- RbK₂InCl₄ in No. 10, +0.75% biaxial strain in the (001) plane: DFT-r2SCAN cell length a 7.860 angstrom, length of lattice vector b 4.548 angstrom, unit cell dimension c 7.822 angstrom, density 2.648 g cm⁻³, mean nearest-neighbour distance 3.174 angstrom, shortest center-to-vertex distance in the In coordination polyhedron 3.229 angstrom
- Sc₂AsS in No. 166: DFT-r2SCAN (remark: metallic, and in good metals electrons carry most of the heat) carrier thermal conductivity at 300 K according to the Wiedemann–Franz law 39 W/m-K, Pugh's ductility index (B/G) 1.46, v_l 6.56 km s⁻¹, S-wave velocity V_S 3.93 km s⁻¹, average elastic wave velocity v_m 4.34 km s⁻¹, Debye temperature 484 K, glass limit of κ_lat 1.1 W/m-K
- VCo₂Ga in No. 225: BEEF-vdW DOS within ~0.4 eV of E_F 0.625 states/eV per atom, spin polarisation of the electronic states near the Fermi level 55.67 %, largest atomic spin magnetic moment 0.919 μ_B
- 2H-WSe2 in P63/mmc, -1% uniaxial strain along [11-20]: rev-vdW-DF2 calculated band-gap energy 0.97 eV [measured: unstrained WSe2 (P63/mmc): band gap = 1.2 eV (indirect)]
- CaAu₂ in No. 74: DFT-r2SCAN imaginary part of the interband dielectric function at 0.5 eV 56, imaginary part of the interband dielectric function at 0.75 eV 20, imaginary part of the interband dielectric function at 1 eV 8.1, imaginary part of the interband dielectric function at 1.25 eV 7.5, imaginary part of the interband dielectric function at 1.5 eV 9.0, imaginary part of the interband dielectric function at 2 eV 12
- CoB in Pnma: DFT-r2SCAN heat of formation -0.30 eV/atom
- vertical BiTeBr/WSe₂ heterostructure of monolayers: r²SCAN+rVV10 (remark: unreliable, as it has next to no gap) adhesion energy 12.7 meV Å⁻², interlayer distance 3.49 angstrom, potential step due to the interface dipole 0.0580 eV
- Ti₄V₂C₃S₃ in No. 15: DFT-r2SCAN D(E_F) 0.40 per eV per atom
- Sr₂CuAgAs₂ in No. 187: DFT-r2SCAN ab-plane hole mass 0.14 m_e, m*_h,∥c 0.99 m_e
- ZnPt₃O₄ in No. 218: DFT-r2SCAN heat of formation -0.61 eV/atom
- double perovskite Ba₂NiMoO₆(110) slab in No. 225: r²SCAN+U E_vac − E_VBM 5.70 eV
- GeSbTe₃ in No. 160, two-dimensional (2D) nanosheet, 2 layers: DFT (LDA) energy of cleavage 0.39 J m-2
- Ag₂S in No. 63: r²SCAN + SOC undoped conductivity σ along lattice vector a divided by scattering time τ at 900 K 0.0021 ×10¹⁸ per Ω m s, σ_b/τ (undoped, 900 K) 0.0016 ×10¹⁸ per Ω m s, intrinsic σ/τ along c at 900 K 0.00089 ×10¹⁸ per Ω m s
- Sr₂Pd₄ZnGe₃ in No. 115: DFT-r2SCAN unscreened plasma energy of the conduction electrons 4.70 eV, lowest of the three principal unscreened plasma energies 3.82 eV, lowest-energy plasmon 12.72 eV, localized surface plasmon resonance quality factor −ε_1/ε_2 at 633 nm 0.76, solar absorptance α_s (opaque) 34 %, light transmittance τ_v of a 10 nm layer 39 %
- C₄H₅N₃ in No. 36: r²SCAN+rVV10 number of 2p electrons per carbon atom in filled states 2.7, VBM-referenced center of mass of the occupied C 2p partial DOS -4.96 eV, number of 1s electrons per hydrogen atom in filled states 0.6, VBM-referenced center of mass of the occupied H 1s partial DOS -5.32 eV, number of 2p electrons per nitrogen atom in filled states 3.6, VBM-referenced center of mass of the occupied N 2p partial DOS -3.00 eV
- Li4CeSm3S8 in R-3m: DFT-r2SCAN average electron effective mass 0.56 m_e
- Zr₃Rh₂PdZn₃ in No. 189: DFT-r2SCAN average interband ε₂ between 800 and 2500 nm 47
- SrMnGe in No. 129: DFT-r2SCAN Θ_CW -1420 K
- In₂AlN₃ in No. 156, -1.5% uniaxial strain along [0001], other dimensions held: AM05 strain-induced change in total energy 3.187 meV per atom, σ (uniaxial, tension positive) -4.735 GPa
- cubic perovskite CsCdF3 in Pm-3m: DFT-HSE06 ion-clamped dielectric constant 2.42, index of refraction 1.56, birefringence 0.000, sub-gap reflectivity R 0.047, electronic polarizability 6.88 Å³ per formula unit
- Ge3SiC in Cm: GFN1-xTB (tight binding) DOS within ~0.4 eV of E_F 0.061 states/eV per atom
- HfPt4Cu3 in I4/mmm: DFT-r2SCAN calculated band-gap energy 0.00 eV
- Zr₃As(100) slab in No. 86: r²SCAN+rVV10 work function 3.44 eV
- ScGa₇ in No. 225: DFT-r2SCAN first-neighbor distance r(Ga–Ga) 2.92 angstrom, nearest-neighbour Sc–Ga distance 2.92 angstrom
- VPt2Al3 in P4/mmm: DFT-r2SCAN largest local moment 1.20 μ_B, spontaneous magnetization 0.00 T, modulus of the electron spin polarization P(E_F) 0.00 %, energy gain of the FM state over the most stable alternative spin configuration -32 meV per magnetic atom
- NaClO₂ in No. 15: DFT-HSE06 calculated smallest direct band-gap energy E_g,dir 4.30 eV, calculated E_g (with SOC) 4.30 eV
- MoIr in No. 38: vdW-DF-cx DOS within ~0.2 eV of E_F 0.759 states/eV per atom
- HgIn₂S₄ in No. 227: r²SCAN+rVV10 total magnetic moment per atom 0.00 Bohr magnetons per atom
- Rb2CuAuCl6 in I4/mmm, (100) surface, 14.0 Å film: DFT (LDA) calculated band-gap energy 0.91 eV
- Ni(001) on YTaO4(010) (M′-fergusonite structure): r²SCAN+rVV10 (remark: this method failed a lab check: a work of adhesion's change between two substrates) work of separation (WoS) 1.13 J m-2, work of adhesion (capped at twice the metal surface energy) 1.13 J m-2, contact angle θ 128 °
- InGaAlSb2As in Cc: SCAN0 (remark: doubtful: it includes the strain energy of another functional's geometry) mixing energy relative to InGaAlAs₃ and InGaAlSb₃ in the Cc structure 9.372 meV per atom
- K₂SmTmTe₄ in No. 10: r²SCAN+rVV10 shifted to the HSE06 gap (remark: 4f levels left out) calculated onset energy in excess of the band gap E_g 0.86 eV, direct absorption onset at α = 10 μm⁻¹ 2.89 eV, direct-transition absorption coefficient α(589 nm) 0.12 per μm, ideal solar conversion efficiency of a 0.5 micron thick PV cell without phonon-assisted absorption 9.0 %